Computed values

Pb$_6$WO$_6$(BO$_3$)$_2$ (space group Cmcm) by r2SCAN+rVV10 → bulk modulus 44 GPa